TiZr3Pb4O12 (#6), (010) face / r²SCAN / E_surf: 1.24 J/m2
Mg3Sc2GeS4 (C2/m), (30-1) surface / r²SCAN / E_surf: 0.53 J/m2
HoB12 (Fm-3m), (110) surface, another cut / r²SCAN / E_surf: 3.01 J/m2
Al2Co4O9 (#165), (0001) face, nonmagnetic calculation / r²SCAN / E_surf: 2.22 J/m2
CuAu (#221), (110) face, 4.3 Å thick film / MACE-MPA-0 (machine-learned potential) / E_surf: 0.89 J/m2
W2TiB4 (#71), (015) face / r²SCAN / E_surf: 2.64 J/m2
AlMg2AgS4 (#121), (102) face / r²SCAN / E_surf: 0.66 J/m2
Nb4CoSi (P4/mcc), (310) surface, no spin / PBEsol / E_surf: 2.90 J/m2